Simulation summary

compound & space group & functional & result \\
\hline
As1 Bi1 Ga4 P2 & P-42m & HSEsol & unit-cell volume (8 atoms) 183.1 Å³ \\
Ag1 Ga1 Pt1 Zn1 & P4mm & HSE03+SOC & unit-cell volume (4 atoms) 65.22 Å³ \\
ordered Sc$_{0.5}$In$_{0.5}$N & P3m1 & PBEsol & unit-cell volume 59.12 Å³; number of atoms in the cell 4; volume per atom 14.78 Å³ \\
Ca3 O4 Zn1 & Pmm2 & rigid-ion Morse (force field) & unit-cell volume 123.2 Å³; number of formula units Z 1 \\
Ag1 Pt1 & P4/mmm & PET-OMAD-S (machine-learned potential) & unit-cell volume (Z = 1) 31.31 Å³; volume per atom 15.66 Å³ \\
Cu3 Lu1 Pt2 & R3m & r²SCAN & unit-cell volume (hexagonal axes) 267.3 Å³; number of formula units Z 3 \\
Mo1 Ta1 & Cmmm & r²SCAN & unit-cell volume 66.99 Å³; number of atoms in the cell 4; volume per atom 16.75 Å³ \\
In2 Ru1 & P4/mmm & PBEsol & unit-cell volume (3 atoms) 62.33 Å³ \\
P1 S6 Sb1 Sn1 & R3 & PBEsol & unit-cell volume (hexagonal axes, Z = 3) 557.9 Å³; volume per atom 20.66 Å³ \\
F6 Pb1 Sr1 & P312 & r²SCAN & unit-cell volume 144.8 Å³; number of atoms in the cell 8; volume per atom 18.09 Å³ \\
Cu1 F6 Zr1 & I4/mmm & r²SCAN & unit-cell volume (16 atoms) 261.0 Å³ \\
Au1 Lu1 Te2 & R-3m & PET-OMat-S (machine-learned potential) & unit-cell volume (hexagonal axes, 12 atoms) 437.4 Å³; volume per atom 36.45 Å³ \\
Ce1 P1 Ru1 & I4$_1$md & r²SCAN & unit-cell volume (Z = 4) 228.5 Å³; volume per atom 19.04 Å³ \\
C4 Ta4 W1 & I4/m & r²SCAN & unit-cell volume (Z = 2) 213.3 Å³ \\